Simulation summary

BaTa2O6 (P-31m) (gap: HSE06, wavelength: 589, thickness: 500) was studied in r²SCAN with independent particles and HSE06's gap, at 589 nm, where its sub-direct-gap refractive index n(589 nm) equals 1.95 and its birefringence Δn at 589 nm for a photon energy below the direct gap equals 0.066.